r2SCAN predicts that the strontium gold oxide Sr5Au2O8 (I4/mmm) has an average ħω_LO of 44 meV.